r2SCAN + SOC run on tantalum borate (space group I41/amd, #141), negative charge carriers (e⁻) finished: Seebeck coefficient at 900 K (doping 1e+18 per cm³) = -867 μV/K, Seebeck coefficient at 900 K (doping 1e+19 per cm³) = -669 μV/K, Seebeck coefficient at 900 K (doping 1e+20 per cm³) = -470 μV/K, Seebeck coefficient at 900 K (doping 1e+21 per cm³) = -270 μV/K
HSE run on LaNdAl2O6 (space group Imm2, #44) (remark: 4f levels left out) finished: calculated least direct gap = 5.25 eV
r2SCAN+U+rVV10 run on NaCu2ZrCl8 (space group P-1, #2) finished: mean spins with what they induce (Cu) = 0.50 μB
LDA run on WPt2 (space group I4/mmm, #139) (remark: doubtful) finished: mean Fermi velocity = 2.391 10⁵ m/s
r²SCAN run on NaVTeO5 (space group P21/c, #14) finished: energy above hull = 0.0 meV/atom, cohesive energy = 4.75 eV/atom, density = 4.22 g/cm³, formation energy with spin-orbit coupling = -1.962 eV/atom
r2SCAN+U run on SrCa2CoF8 (space group P2/m, #10) finished: volume = 13.3 Å³ per atom
r²SCAN run on Gd4CuCr6O24 (space group P1, #1) finished: calculated band gap = 0.26 eV
r²SCAN run on Ni2Pd6Au3 (space group P-1) finished: field gradient Vzz (Ni) = -5.09 ×10²¹ V/m², field gradient's asymmetry (Ni) = 0.44, quadrupole coupling size (Ni) = 19.9 MHz, highest NQR line (Ni) = 10.3 MHz
r²SCAN run on CuAgZnGa (space group P4mm, #99) finished: absorption of a small sphere in water (400 to 700 nm) = 9.9 μm²/μm³, absorption of a small sphere in water (700 to 1350 nm) = 2.8 μm²/μm³
r2SCAN+rVV10 run on CuPtS4 (space group C2/c, #15) finished: log moment slope with log volume = -1.00, hydrostatic bulk modulus = 8.1 GPa
r2SCAN+rVV10 run on CsNaTeCl6 (space group P312, #149) finished: nearest neighbours (Te–Cl) = 2.56 Å, nearest neighbours (Na–Cl) = 2.76 Å, nearest neighbours (Cs–Cl) = 3.43 Å
MACE-MPA-0 (machine-learned potential) run on K2NaLiCu4Se4 (space group C2/m, #12) finished: volume = 21.9 Å³ per atom
r²SCAN run on Mn3Sn2Ge (space group P6/mmm) finished: colour CIELAB (L*) = 78, colour CIELAB (a*) = -2, colour CIELAB (b*) = 7, colour CIELAB (C*) = 7
HSE run on ferroelectric orthorhombic hafnia, defect pair of an Y atom occupying a Hf lattice site and an Y atom occupying a Hf lattice site finished: net spin moment (charge 0) = 0 μB, net spin moment (charge -2) = 0 μB
r²SCAN run on Ti4C3O (space group Cmmm, #65), neutral vacant O site, 32-atom simulation cell finished: density of states within about 0.4 eV of the Fermi level = 0.301 states/eV per atom
r²SCAN run on V8Co (space group I4/mmm, #139) finished: lattice constant a = 8.786 Å, lattice constant c = 2.978 Å